Simulation summary

Co4Pt3Ni3 in P3m1 by HSE06 (remark: doubtful: the cell isn't fully relaxed) → cell volume V 131.9 Å³, number of atoms in the cell 10
FeB-type hafnium monoboride in #62 by r2SCAN → volume of the conventional unit cell (8 atoms) 103.3 Å³
In3Ga2Al3P3N5 in #8 by PBEsol → volume of the conventional unit cell (Z = 2) 500.7 Å³, volume per atom 15.65 Å³
TlCdZrF7 in #63 by r2SCAN → cell volume 644.0 Å³, number of atoms in the cell 40
Li2AgBi in #63 by PBEsol+D3 → cell volume V (16 atoms) 314.8 Å³
SrZnSi in #187 by r2SCAN → cell volume V 71.82 Å³, number of atoms in the cell 3
HfTa3Si2 in #42 by PBEsol → conventional cell volume 391.4 Å³, number of atoms in the cell 24
Hf3Si2N6 in P63/mmc by r2SCAN → unit cell volume (22 atoms) 234.7 Å³